Simulation summary

bct Pa (110) on orthorhombic AlInN2 (010) [wurtzite (10-10)] by r2SCAN+rVV10 → shortest distance across 2.19 Å, interface dipole -0.36 eV
KCeP4O12 (space group P21) by r2SCAN+U → field gradient Vzz (K) 2.14 ×10²¹ V/m², field gradient's asymmetry (K) 0.73, quadrupole coupling size (K) 3.12 MHz, highest NQR line (K) 1.70 MHz
Ba3Te2O9 (space group P63/mmc, No. 194), Sb on the Te site (Sb_Te) by r2SCAN with HSE06 band edges → transition level above valence band (0/-1) 1.31 eV, transition level below conduction band (0/-1) 3.18 eV
HfCoSn (space group P-62m) by r2SCAN → electrons per atom (filled shells, Sn 5p) 3.0, band centre from the Fermi level (filled shells, Sn 5p) -3.77 eV
CuPt2ScO6 (space group P-1, No. 2) by r2SCAN → formation energy -1.47 eV/atom
In3Ga3AlSb7 (space group R3m, No. 160) by PET-MAD-S 1.6 (machine-learned potential) → elastic constant C44 21.25 GPa, Poisson's ratio (Hill average) 0.276, Vickers hardness (empirical estimate) 3.583 GPa, longitudinal speed of sound in a polycrystal 3.773 km/s, transverse speed of sound in a polycrystal 2.100 km/s, elastic Debye temperature 220.2 K
Ag5Au4Al (space group P-1) by r2SCAN → mean Bader charge (Ag) 0.10 e, mean Bader charge (Au) -0.51 e, mean Bader charge (Al) 1.53 e
MgGeN2 (space group P-4m2, No. 115), temperature: 300, mass of: Mg, mass: 65.4 by Boltzmann equation in PET-MAD, on a structure that the potential relaxed and DFT didn't, with Mg's mass set to 65.4 → mean lattice thermal conductivity at 300 K by the Boltzmann equation in a learned potential, with one element's mass changed 92.22 W/(m K), lattice thermal conductivity in its best direction at 300 K by the Boltzmann equation in a learned potential, with one element's mass changed 97.66 W/(m K), lattice thermal conductivity in its worst direction at 300 K by the Boltzmann equation in a learned potential, with one element's mass changed 81.35 W/(m K), ratio of the best direction's lattice thermal conductivity to the worst's at 300 K by the Boltzmann equation in a learned potential, with one element's mass changed 1.20, mean lattice thermal conductivity with one isotope of each element at 300 K by the Boltzmann equation in a learned potential, with one element's mass changed 128.29 W/(m K), mean width of the phonons, as a share of their frequency, at 300 K by the Boltzmann equation in a learned potential, with one element's mass changed 0.30 %